VMn5Al2Si10 (P2) was studied in r²SCAN, where its volume of the unit cell equals 213.3 Å³ and its number of formula units Z equals 1.
CdSnSiGeO7 (P1) was studied in PET-OMAD-S (machine-learned potential), where its volume of the unit cell equals 137.4 Å³ and its number of atoms in the cell equals 11.
ReNiP (P-62m) was studied in GGA-PBE, where its volume of the unit cell equals 108.8 Å³ and its number of atoms in the cell equals 9.
Within r²SCAN, Sc4NiIr2 (R-3m) is found to have a volume of the unit cell (hexagonal axes, 21 atoms) of 384.1 Å³.